DFT results

Rb3Ta(O2)4 [I-42m] by r²SCAN => bulk-to-shear modulus ratio 2.17, longitudinal wave velocity 3.44 km/s, S-wave velocity VS 1.84 km/s, average elastic wave velocity vm 2.05 km/s, TD 239 K, κph,min 0.61 W/(m·K)
La6Bi2TeSe3 [C2/m] by r²SCAN+rVV10 (remark: metallic, and in good metals electrons carry most of the heat) => bulk-to-shear modulus ratio 1.86, longitudinal wave velocity 3.96 km/s, S-wave velocity VS 2.22 km/s, average elastic wave velocity vm 2.47 km/s, TD 232 K, κph,min 0.47 W/(m·K)
Zr2Mn3Ni4 [C2/m] by r²SCAN (remark: metallic, and in good metals electrons carry most of the heat) => bulk-to-shear modulus ratio 2.44, longitudinal wave velocity 5.21 km/s, S-wave velocity VS 2.68 km/s, average elastic wave velocity vm 3.00 km/s, TD 372 K, κph,min 1.0 W/(m·K)
ScHf [Pmmn] by r²SCAN (remark: metallic, and in good metals electrons carry most of the heat) => bulk-to-shear modulus ratio 1.80, longitudinal wave velocity 4.19 km/s, S-wave velocity VS 2.37 km/s, average elastic wave velocity vm 2.63 km/s, TD 275 K, κph,min 0.61 W/(m·K)